formula & space group & case & theory & hole effective mass m$_{h}$* harmonically averaged over directions [mₑ] & median photon energy of the optical transitions [eV] \\
\hline
Rb2Ag2ZrSe4 & C222 & at 2 GPa & r2SCAN meta-GGA & 0.938 & 5.370 \\